DFT results

r2SCAN meta-GGA gives monoclinic In2Pt2Sr (space group C2/m) a bare intraband plasma frequency ħω_p of 4.47 eV, a lowest principal unscreened plasma frequency of 2.96 eV, an energy of the lowest plasmon mode of 10.50 eV, a −ε′/ε″ (633 nm) of 0.60, a solar absorptance α_s (opaque) of 35 % and a luminous transmittance T_lum for a 10 nm thin film of 33 %.
r2SCAN meta-GGA predicts that hexagonal Ga3RuCo2Zr3 (space group P-62m) has a bare intraband plasma frequency ħω_p of 2.57 eV, a lowest principal unscreened plasma frequency of 2.29 eV, an energy of the lowest plasmon mode of 17.21 eV, a solar absorptance α_s (opaque) of 48 %, a luminous transmittance T_lum for a 10 nm thin film of 18 % and a hyperbolic bandwidth of 0.00 eV.